Calculated properties

- CoF4Li [P2_1/c, No. 14]: r²SCAN+U bulk over shear modulus 1.98, longitudinal sound speed 5.60 km/s, transverse sound speed 3.08 km/s, mean sound speed 3.43 km/s, Debye temperature 464 K, minimum lattice thermal conductivity 1.4 W/(m K)
- CuGa5 [I4/mcm, No. 140]: r²SCAN (remark: metallic, and in good metals electrons carry most of the heat) bulk over shear modulus 2.86, longitudinal sound speed 4.01 km/s, transverse sound speed 1.96 km/s, mean sound speed 2.20 km/s, Debye temperature 257 K, minimum lattice thermal conductivity 0.68 W/(m K)
- Ga2MgRhSc4 [R-3m, No. 166]: r²SCAN (remark: metallic, and in good metals electrons carry most of the heat) bulk over shear modulus 2.08, longitudinal sound speed 5.34 km/s, transverse sound speed 2.89 km/s, mean sound speed 3.23 km/s, Debye temperature 360 K, minimum lattice thermal conductivity 0.87 W/(m K)
- Zn2Cr2O7 [C2/c]: r²SCAN+U bulk over shear modulus 1.88, longitudinal sound speed 4.82 km/s, transverse sound speed 2.69 km/s, mean sound speed 3.00 km/s, Debye temperature 383 K, minimum lattice thermal conductivity 1.0 W/(m K)
- Bi4CoS7 [C2/m, No. 12]: r²SCAN bulk over shear modulus 1.83, longitudinal sound speed 3.23 km/s, transverse sound speed 1.82 km/s, mean sound speed 2.02 km/s, Debye temperature 208 K, minimum lattice thermal conductivity 0.46 W/(m K)
- ThNi [Pnma]: r²SCAN (remark: metallic, and in good metals electrons carry most of the heat) bulk over shear modulus 4.45, longitudinal sound speed 3.09 km/s, transverse sound speed 1.29 km/s, mean sound speed 1.45 km/s, Debye temperature 156 K, minimum lattice thermal conductivity 0.41 W/(m K)
- MoNi2Rh [Pnma, No. 62]: r²SCAN (remark: metallic, and in good metals electrons carry most of the heat) bulk over shear modulus 2.75, longitudinal sound speed 6.11 km/s, transverse sound speed 3.02 km/s, mean sound speed 3.39 km/s, Debye temperature 436 K, minimum lattice thermal conductivity 1.3 W/(m K)
- Pt5SbSn [P4/mmm, No. 123]: r²SCAN (remark: metallic, and in good metals electrons carry most of the heat) bulk over shear modulus 4.38, longitudinal sound speed 3.94 km/s, transverse sound speed 1.65 km/s, mean sound speed 1.86 km/s, Debye temperature 213 K, minimum lattice thermal conductivity 0.60 W/(m K)
- InSe3YZn [Cmcm, No. 63]: r²SCAN+rVV10 bulk over shear modulus 2.61, longitudinal sound speed 3.00 km/s, transverse sound speed 1.51 km/s, mean sound speed 1.69 km/s, Debye temperature 170 K, minimum lattice thermal conductivity 0.38 W/(m K)
- fcc H2Pu: r²SCAN (remark: metallic, and in good metals electrons carry most of the heat) bulk over shear modulus 1.57, longitudinal sound speed 3.46 km/s, transverse sound speed 2.03 km/s, mean sound speed 2.25 km/s, Debye temperature 287 K, minimum lattice thermal conductivity 0.77 W/(m K)
- Ag2Mg3Sn [P4/mmm, No. 123]: r²SCAN (remark: metallic, and in good metals electrons carry most of the heat) bulk over shear modulus 3.76, longitudinal sound speed 3.80 km/s, transverse sound speed 1.69 km/s, mean sound speed 1.90 km/s, Debye temperature 209 K, minimum lattice thermal conductivity 0.54 W/(m K)
- C8H21NO4S [P-1, No. 2]: r²SCAN+rVV10 bulk over shear modulus 1.91, longitudinal sound speed 3.76 km/s, transverse sound speed 2.09 km/s, mean sound speed 2.33 km/s, Debye temperature 347 K, minimum lattice thermal conductivity 1.1 W/(m K)
- Y3RuGa [Fmmm]: r²SCAN (remark: metallic, and in good metals electrons carry most of the heat) bulk over shear modulus 2.97, longitudinal sound speed 3.99 km/s, transverse sound speed 1.92 km/s, mean sound speed 2.16 km/s, Debye temperature 224 K, minimum lattice thermal conductivity 0.53 W/(m K)
- NaAg4F5 [I4/m]: r²SCAN bulk over shear modulus 4.68, longitudinal sound speed 3.57 km/s, transverse sound speed 1.46 km/s, mean sound speed 1.65 km/s, Debye temperature 205 K, minimum lattice thermal conductivity 0.63 W/(m K)
- Sc2Se3 [C2/c, No. 15]: r²SCAN bulk over shear modulus 1.47, longitudinal sound speed 4.83 km/s, transverse sound speed 2.88 km/s, mean sound speed 3.19 km/s, Debye temperature 329 K, minimum lattice thermal conductivity 0.70 W/(m K)
- HfIr5Sc4 [P4/mmm, No. 123]: r²SCAN (remark: metallic, and in good metals electrons carry most of the heat) bulk over shear modulus 2.25, longitudinal sound speed 4.71 km/s, transverse sound speed 2.49 km/s, mean sound speed 2.78 km/s, Debye temperature 324 K, minimum lattice thermal conductivity 0.82 W/(m K)
- NdTa3O9 [P21/m]: r²SCAN bulk over shear modulus 1.57, longitudinal sound speed 5.73 km/s, transverse sound speed 3.36 km/s, mean sound speed 3.73 km/s, Debye temperature 473 K, minimum lattice thermal conductivity 1.3 W/(m K)
- Fe3Ge2Sc [P6_3/mmc, No. 194]: r²SCAN (remark: metallic, and in good metals electrons carry most of the heat) bulk over shear modulus 1.94, longitudinal sound speed 5.23 km/s, transverse sound speed 2.89 km/s, mean sound speed 3.22 km/s, Debye temperature 391 K, minimum lattice thermal conductivity 1.0 W/(m K)
- Ba6O17Ti4Y2 [P6_3/mmc, No. 194]: r²SCAN bulk over shear modulus 2.00, longitudinal sound speed 5.90 km/s, transverse sound speed 3.23 km/s, mean sound speed 3.61 km/s, Debye temperature 429 K, minimum lattice thermal conductivity 1.1 W/(m K)
- Au2Ca3Si4 [C2/m, No. 12]: r²SCAN (remark: metallic, and in good metals electrons carry most of the heat) bulk over shear modulus 1.83, longitudinal sound speed 4.88 km/s, transverse sound speed 2.74 km/s, mean sound speed 3.05 km/s, Debye temperature 326 K, minimum lattice thermal conductivity 0.74 W/(m K)
- AsFO [Cc, No. 9]: r²SCAN+rVV10 bulk over shear modulus 1.91, longitudinal sound speed 2.73 km/s, transverse sound speed 1.52 km/s, mean sound speed 1.69 km/s, Debye temperature 200 K, minimum lattice thermal conductivity 0.51 W/(m K)
- Cl5Cs3Cu [Ibam, No. 72]: r²SCAN+rVV10 bulk over shear modulus 1.85, longitudinal sound speed 2.71 km/s, transverse sound speed 1.52 km/s, mean sound speed 1.69 km/s, Debye temperature 156 K, minimum lattice thermal conductivity 0.31 W/(m K)
- LuO24Y15 [C2, No. 5]: r²SCAN bulk over shear modulus 2.25, longitudinal sound speed 6.72 km/s, transverse sound speed 3.55 km/s, mean sound speed 3.97 km/s, Debye temperature 480 K, minimum lattice thermal conductivity 1.3 W/(m K)
- Ag6S8TaV [P-4m2, No. 115]: r²SCAN+rVV10 bulk over shear modulus 2.70, longitudinal sound speed 2.99 km/s, transverse sound speed 1.49 km/s, mean sound speed 1.67 km/s, Debye temperature 166 K, minimum lattice thermal conductivity 0.37 W/(m K)
- CaPdSn [P-62m, No. 189]: r²SCAN (remark: metallic, and in good metals electrons carry most of the heat) bulk over shear modulus 2.41, longitudinal sound speed 4.21 km/s, transverse sound speed 2.18 km/s, mean sound speed 2.44 km/s, Debye temperature 258 K, minimum lattice thermal conductivity 0.60 W/(m K)
- BaCaCuF7 [P21/c]: r²SCAN bulk over shear modulus 2.43, longitudinal sound speed 4.55 km/s, transverse sound speed 2.35 km/s, mean sound speed 2.63 km/s, Debye temperature 325 K, minimum lattice thermal conductivity 0.89 W/(m K)
- AlGeTa [F222, No. 22]: r²SCAN (remark: metallic, and in good metals electrons carry most of the heat) bulk over shear modulus 1.71, longitudinal sound speed 5.40 km/s, transverse sound speed 3.10 km/s, mean sound speed 3.44 km/s, Debye temperature 406 K, minimum lattice thermal conductivity 1.0 W/(m K)
- Ag4Al7Ba3 [C2/m, No. 12]: r²SCAN (remark: metallic, and in good metals electrons carry most of the heat) bulk over shear modulus 1.73, longitudinal sound speed 3.74 km/s, transverse sound speed 2.14 km/s, mean sound speed 2.37 km/s, Debye temperature 243 K, minimum lattice thermal conductivity 0.53 W/(m K)
- Cd2H2O6S [C2/c, No. 15]: r²SCAN bulk over shear modulus 2.85, longitudinal sound speed 4.87 km/s, transverse sound speed 2.38 km/s, mean sound speed 2.68 km/s, Debye temperature 350 K, minimum lattice thermal conductivity 1.0 W/(m K)
- Na2Si2S5 [Cmcm]: r²SCAN bulk over shear modulus 3.36, longitudinal sound speed 3.77 km/s, transverse sound speed 1.74 km/s, mean sound speed 1.96 km/s, Debye temperature 204 K, minimum lattice thermal conductivity 0.49 W/(m K)
- BiKP2S6 [P2_1, No. 4]: r²SCAN bulk over shear modulus 1.71, longitudinal sound speed 2.92 km/s, transverse sound speed 1.67 km/s, mean sound speed 1.86 km/s, Debye temperature 189 K, minimum lattice thermal conductivity 0.41 W/(m K)
- CCsN5O2 [C2/c, No. 15]: r²SCAN bulk over shear modulus 2.39, longitudinal sound speed 2.86 km/s, transverse sound speed 1.48 km/s, mean sound speed 1.66 km/s, Debye temperature 197 K, minimum lattice thermal conductivity 0.52 W/(m K)